According to DFT (r2SCAN), LaMg4Pd2 [P4_2/mnm] has a hyperbolic bandwidth of 0.00 eV and an average interband contribution to Im(ε) in the 800–2500 nm range of 43. At the DFT (r2SCAN) level, GaNi5S [P4/mmm] shows a hyperbolic bandwidth of 0.00 eV and an average interband contribution to Im(ε) in the 800–2500 nm range of 50. At the DFT (r2SCAN) level, Pd3GaSn2 [Cmcm] shows a hyperbolic bandwidth of 0.00 eV and an average interband contribution to Im(ε) in the 800–2500 nm range of 35. At the DFT (r2SCAN) level, GeIn3Y2 [Pmm2] shows a hyperbolic bandwidth of 0.00 eV and an average interband contribution to Im(ε) in the 800–2500 nm range of 37.